Calculated properties

When the (101) face of GaAl2N3 in #8 is calculated with HSE06, as a correction to r2SCAN+rVV10, the surface ionisation energy calculated with HSE06 is 6.57 eV and the depth of the HSE06 conduction band edge below the vacuum level at the most stable surface is 1.85 eV.
When the (010) face of LiTlCdSe3 in #8 is calculated with HSE06, as a correction to r2SCAN+rVV10, the surface ionisation energy calculated with HSE06 is 6.32 eV and the surface EA (HSE06) is 4.89 eV.